Computed values

When TaPtCoZn (space group F-43m, No. 216) is calculated with rMS-RPBEl (remark: not the ground state), the unit-cell volume is 231.0 Å³ and the number of formula units Z is 4.
We ran r²SCAN+rVV10 on TbRhO3 (space group P2_1/m, No. 11) and found that its unit-cell volume (40 atoms) is 449.2 Å³.
We ran DFT-r2SCAN on Rb2PdF2Br2 (space group Pmm2) and found that its unit-cell volume (7 atoms) is 194.1 Å³.
When Ti2FeIr2PtAl2 (space group P-4m2, No. 115) is calculated with DFT-HSE06, the unit-cell volume is 110.9 Å³ and the number of formula units Z is 1.
When MgSn2O3 (space group P4mm) is calculated with rev-vdW-DF2, the unit-cell volume is 215.5 Å³ and the number of formula units Z is 2.
When GdErV2O8 (space group I-4m2) is calculated with CHGNet 0.3.0 (machine-learned potential), the unit-cell volume is 332.8 Å³ and the number of formula units Z is 2.
When Rh2CuSb (space group I4/mmm, No. 139) is calculated with DFT-r2SCAN, the unit-cell volume is 116.9 Å³ and the number of formula units Z is 2.
When Sb3SeI7 (space group P3m1) is calculated with r²SCAN+rVV10, the unit-cell volume (Z = 1) is 424.7 Å³.
When Mo2GaC (space group R3m, No. 160) is calculated with optB86b-vdW, the unit-cell volume (hexagonal axes) is 157.5 Å³, the number of atoms in the cell is 12 and the volume per atom is 13.13 Å³.
We ran DFT-r2SCAN on CsSbPoO6 (space group Imma) and found that its unit-cell volume is 580.7 Å³ and its number of formula units Z is 4.
When NaLaLi2Cl6 (space group R3) is calculated with r²SCAN0+SOC, the unit-cell volume (hexagonal axes, Z = 3) is 713.3 Å³ and the volume per atom is 23.78 Å³.
We ran DFT-r2SCAN on L12 ZrAl3 and found that its unit-cell volume (4 atoms) is 68.08 Å³.
We ran DFT-PBEsol on Np2Ni2In (space group P4/mbm, No. 127) (remark: not the ground state) and found that its unit-cell volume is 183.8 Å³ and its number of formula units Z is 2.
We ran PET-OMAD-S (machine-learned potential) on Al3PN2 (space group I-4m2, No. 119) and found that its unit-cell volume (12 atoms) is 158.4 Å³.
We ran AM05 on ZnCd3O4 (space group P-43m, No. 215) and found that its unit-cell volume is 119.2 Å³ and its number of formula units Z is 1.
We ran DFT-r2SCAN on Mg2Pd2AgZn5 (space group P4/mbm, No. 127) and found that its unit-cell volume is 320.4 Å³ and its number of atoms in the cell is 20.
We ran PET-OMat-S (machine-learned potential) on MoWCoNi4Cu (space group I4mm, No. 107) and found that its unit-cell volume is 386.4 Å³ and its number of formula units Z is 4.
When CaZrO3 (space group Pnma, No. 62) is calculated with DFT-PBEsol, the unit-cell volume (Z = 4) is 273.3 Å³ and the volume per atom is 13.67 Å³.
When Zn3SiTe (space group Pmmm, No. 47) is calculated with DFT (LDA), the unit-cell volume (5 atoms) is 102.7 Å³.
When chalcopyrite AgInS2 (space group I-42d) is calculated with r²SCANh, the unit-cell volume is 393.1 Å³ and the number of formula units Z is 4.
We ran DFT-r2SCAN on Pd5Si2 (space group C2/c, No. 15) and found that its unit-cell volume (28 atoms) is 411.6 Å³ and its volume per atom is 14.70 Å³.
When Na2Ba3Sr3 (space group R3m) is calculated with AM05, the unit-cell volume (hexagonal axes, 24 atoms) is 1221 Å³.
We ran PET-MAD-S 1.6 (machine-learned potential) on Ag2InScSe3S (space group P1, No. 1) and found that its unit-cell volume is 214.9 Å³ and its number of formula units Z is 1.
We ran DFT-PBEsol on ScPd2Zn3 (space group P4mm, No. 99) and found that its unit-cell volume (6 atoms) is 90.36 Å³ and its volume per atom is 15.06 Å³.